crystal  symmetry  theory  cell volume V (hexagonal axes, 30 atoms) [Å³]
rhombohedral Br₆CdLi₂Pb  R3, rhombohedral  PET-OMat-S (machine-learned potential)  866.0